Simulation summary

* thallium holmium sulfide Tl3HoS3 (P2_1/m, no. 11): G0W0@r2SCAN (remark: 4f levels left out) smallest direct energy gap from single-shot GW with r²SCAN orbitals and eigenvalues 2.70 eV, ΔEg (direct minus fundamental, G0W0 from r²SCAN) 0.75 eV
* magnesium boride MgB4 (Pnma, no. 62), start: r²SCAN: G0W0@r2SCAN smallest direct energy gap from single-shot GW with r²SCAN orbitals and eigenvalues 1.22 eV, ΔEg (direct minus fundamental, G0W0 from r²SCAN) 0.43 eV
* La3SbS6 (P6_3, no. 173), start: r²SCAN: G0W0@r2SCAN smallest direct energy gap from single-shot GW with r²SCAN orbitals and eigenvalues 3.04 eV, ΔEg (direct minus fundamental, G0W0 from r²SCAN) 0.13 eV
* ordered Ge0.5Si0.5O2 (P3_121, no. 152), start: r²SCAN: G0W0@r2SCAN smallest direct energy gap from single-shot GW with r²SCAN orbitals and eigenvalues 8.31 eV, ΔEg (direct minus fundamental, G0W0 from r²SCAN) 0.10 eV